{"formula": "cubic Ti6InBi", "sg": "Pm-3", "case": "(2 1 1) facet", "xc": "r²SCAN", "remark": "on (211), with the saddle 3.77 eV below the gas", "r2SCAN activation energy for CO2 dissociation from the gas phase [eV]": 0.00}